{"formula": "MgAg2SnTe3Se", "sg": "Cm", "xc": "GGA-PBEsol", "energy relative to the Cm ordering with 50% unlike pairs [meV atom⁻¹]": 0.021}